Calculated properties

formula; symmetry; case; theory; remark; result
orthorhombic Sc2NiSi3; Fmmm, no. 69; -; DFT-r2SCAN; -; "colour CIELAB (L*) 75; colour CIELAB (a*) 1; colour CIELAB (b*) 3; colour CIELAB (C*) 3"
triclinic KCoNpN3; P-1, no. 2; -; DFT-r2SCAN; -; "cohesive energy 4.73 eV/atom; density 6.17 g/cm³; formation energy with spin-orbit coupling -0.706 eV/atom"
trigonal Ag5Ge2O6; P-31m, no. 162; -; DFT-r2SCAN; -; "electrons per atom (filled shells, O 2p) 5.0; band centre from the Fermi level (filled shells, O 2p) -4.53 eV"
trigonal ordered Cd0.5Hg0.5Se; P3m1, no. 156; neutral missing Hg atom (site 2 of 3), 36 atoms per supercell, pure elements as reference; PET-MAD-S 1.6 (machine-learned potential); -; formation energy 2.31 eV
monoclinic MgCuAl4; C2/m, no. 12; -; MACE-MPA-0 (machine-learned potential); -; volume 16.4 Å³ per atom
monoclinic C10H16Cl4CoN6O2; C2/c, no. 15; -; r2SCAN+rVV10; -; volume 10.4 Å³ per atom
cubic BaPd4Ge12; Im-3, no. 204; -; DFT-r2SCAN; -; formation energy -0.22 eV per atom
CuAg6Zn5; Immm; -; DFT-r2SCAN; -; "interband ε2 (3 eV) 8.2; interband ε2 (5 eV) 3.7"
antifluorite Li2Se; -; (111) surface, outermost layer Li, subsurface Se, from the bulk band edges; DFT-HSE06; -; surface ionization energy 5.02 eV
ZnSe; -; conduction electrons; HSE06+SOC; -; "Seebeck coefficient at 300 K (doping 1e+18 per cm³) -240 μV/K; Seebeck coefficient at 300 K (doping 1e+19 per cm³) -85 μV/K; Seebeck coefficient at 300 K (doping 1e+20 per cm³) -22 μV/K"
monoclinic K2CdNpSe4; P2/m, no. 10; -; r2SCAN+rVV10 shifted to the HSE06 gap; -; "refractive index at 589 nm (at 30° from c) 2.44; refractive index at 589 nm (along b) 2.74; refractive index at 589 nm (at 12° from a) 2.81"
cubic HoCu3Fe4O12; Im-3, no. 204; -; r2SCAN+U; -; "field gradient's asymmetry (Fe) 0.00; field gradient Vzz (O) 8.29 ×10²¹ V/m²; field gradient's asymmetry (O) 0.94; quadrupole coupling size (O) 5.13 MHz; highest NQR line (O) 1.37 MHz"
As substituting for Si at the MoSi2(001)/Si(110) interface; -; 1.59×10¹⁴ cm⁻²; DFT-HSE06; "a nearly equal site gives another shift; the contact is strongly strained; the reference site may not be converged; an idealized interface; the same calculation in r2SCAN failed its lab check"; "segregation energy (from the interior of Si) -0.82 eV; segregation energy (from the interior of MoSi2) -0.93 eV; partition energy (inside MoSi2 less inside Si) 0.11 eV"
monoclinic CsRbZnSn; P21/m, no. 11; -; r2SCAN shifted to the HSE06 gap; -; "refractive index at long wavelengths 3.02; electronic permittivity 9.13; refractive index at 589 nm 3.84; birefringence at long wavelengths 0.631; birefringence at 589 nm 1.250; onset of direct absorption at 1 per μm 0.92 eV"
kyawthuite (BiSbO4); C2/c, no. 15; -; DFT-r2SCAN; -; "quadrupole coupling size (Sb) 50.9 MHz; highest NQR line (Sb) 15.0 MHz"
monoclinic LaYO2Se; P21/m, no. 11; evaluated at temperature T = 300 K; DFT-r2SCAN; -; "median speed (heat carriers along the worst direction) 1.9 km/s; median lifetime (heat carriers along the worst direction) 19 ps"
BaNi2HfO6; C2/m; -; r2SCAN+U; -; volume 13.1 Å³ per atom
tetragonal Sr2UO2N2; I4/mmm, no. 139; -; DFT-r2SCAN; -; "field gradient Vzz (O) -2.06 ×10²¹ V/m²; field gradient's asymmetry (O) 0.00; quadrupole coupling size (O) 1.27 MHz; highest NQR line (O) 0.382 MHz; field gradient Vzz (N) -0.95 ×10²¹ V/m²; field gradient's asymmetry (N) 0.36"
TiNBr/PtSe2 vdW heterojunction; -; -; r2SCAN+rVV10 with HSE06 band edges; this method failed a lab check: barrier for holes; hole barrier from the lower sheet into the upper 1.10 eV
rhombohedral ordered W0.5Mo0.5O3; R3m, no. 160; -; DFT-r2SCAN; -; "mean Bader charge (W) 3.15 e; mean Bader charge (Mo) 2.93 e; mean Bader charge (O) -1.01 e"
hexagonal La3PdIn5; P-62m, no. 189; -; DFT-r2SCAN; -; "states at the Fermi level per eV per atom of its element (La 5d) 0.59; states at the Fermi level per eV per atom of its element (La 4f) 0.058; states at the Fermi level per eV per atom of its element (Pd 4d) 0.18; states at the Fermi level per eV per atom of its element (In 5s) 0.063; states at the Fermi level per eV per atom of its element (In 5p) 0.19"
trigonal AgScSe2; P-3m1, no. 164; (10-10) surface, outermost layer Se, subsurface AgSc; DFT-r2SCAN; -; surface energy 0.59 J/m²
rhombohedral TiZn3Ga3; R-3m, no. 166; -; DFT-r2SCAN; -; "absorption of a small sphere in water (400 to 700 nm) 9.9 μm²/μm³; absorption of a small sphere in water (700 to 1350 nm) 5.2 μm²/μm³"
cubic Cs2AgRhF6; Fm-3m, no. 225; -; mBJ; -; hole mass (harmonic mean over directions) 1.984 m_e
amorphous Al25Hf12.5O62.5 (at.%); -; Ta substitutional on Hf; DFT-HSE06; "this method failed its lab check; a learned potential made the glass"; "standard deviation over sites of the transition level above valence band (+1/0) 0.18 eV; standard deviation over sites of the transition level above valence band (0/-1) 0.37 eV"
monoclinic Cs2Pd(N3)4; P21/c, no. 14; C substitutional on N, 4e Wyckoff site, (x, y, z) = (0.29, 0.63, 0.39); r2SCAN with HSE06 band edges; further charges may be stable; "zero phonon line (hole capture at charge -1) 1.70 eV; relaxation energy (hole capture at charge -1) 0.64 eV; mean phonon energy (hole capture at charge -1) 50 meV; classical barrier to nonradiative capture (hole capture at charge -1) 0.43 eV; emission peak if radiative (hole capture at charge -1) 1.05 eV; emission width at 300 K (hole capture at charge -1) 0.49 eV"
hexagonal Zr3GeN2; P63/mmc, no. 194; -; phonons alone in r2SCAN, at 300 K; -; "mean free path of electrons at 300 K in r2SCAN, with any correction for spin-orbit coupling 4.7 nm; phonon-limited resistivity at 300 K 37.11 μΩ cm"
hexagonal SrCoOSe; P63mc, no. 186; -; DFT-r2SCAN; -; "field gradient Vzz (Sr) 7.98 ×10²¹ V/m²; field gradient's asymmetry (Sr) 0.02; quadrupole coupling size (Sr) 58.9 MHz; highest NQR line (Sr) 9.81 MHz; field gradient Vzz (Co) 3.19 ×10²¹ V/m²; field gradient's asymmetry (Co) 0.25"
tetragonal ScSnO; P4/nmm, no. 129; -; DFT-PBEsol; -; "density 5.83 g/cm³; energy above competing phases 77 meV/atom; states at Fermi level 0.26 per eV per atom"
hexagonal YbGa2; P6/mmm, no. 191; -; DFT-r2SCAN; -; "permittivity at 633 nm (ε1) 8.4; permittivity at 633 nm (ε2) 14"
tetragonal TiNbPd6; P4/mmm, no. 123; -; DFT-r2SCAN; -; states at the Fermi level 0.77 per eV per atom
monoclinic AgZnPO4; P21/c, no. 14; conduction electrons; HSE06+SOC; -; "highest power factor over relaxation time (300 K) 2.9 ×10¹⁰ W/(m K² s); highest power factor over relaxation time (600 K) 8.1 ×10¹⁰ W/(m K² s); highest power factor over relaxation time (900 K) 15 ×10¹⁰ W/(m K² s)"